First-principles data

r2SCAN gives La2Cu2Al intermetallic [C2/c, No. 15] a mean Bader basin volume (La) of 24.2 Å³, a mean Bader basin volume (Cu) of 21.0 Å³ and a mean Bader basin volume (Al) of 22.4 Å³.
r2SCAN predicts that Sr4RhZn3 intermetallic [Pmm2, No. 25] has a shear modulus of 13.7 GPa, a Young's modulus of 35.5 GPa, a Poisson ratio of 0.30, a density of 4.53 g/cm³, a hydrostatic bulk modulus of 29.0 GPa and a universal anisotropy index of 1.2.
r²SCAN+rVV10 predicts that ReBrCl6 [C2/c] has an electron density of states mass of 7.5 m_e, an effective density of conduction states at 300 K of 5.2e+20 per cm³, a distance to the next conduction band of its spin of 0.01 eV, a hole mass of 7.8 m_e, a hole density of states mass of 6.5 m_e and an effective density of valence states at 300 K of 4.1e+20 per cm³.
r²SCAN+U predicts that the titanium iridium fluoride TiIrF5 [P4/m, No. 83] has a net magnetic moment of 0.00 μB per atom.